Sc2SiSe in R-3m | GGA-PBEsol | unit cell volume (hexagonal axes) 237.8 Å³ | number of atoms in the cell 12
Hg4SSeTe2 in #82 | r²SCAN | cell volume V 504.4 Å³ | number of formula units Z 2
Ti6AlSiC4 in P-6m2 | LDA | volume of the unit cell (Z = 1) 141.3 Å³ | volume per atom 11.77 Å³
MgZnAs2 in Pca21 | r²SCAN | cell volume 330.7 Å³ | number of atoms in the cell 16 | volume per atom 20.67 Å³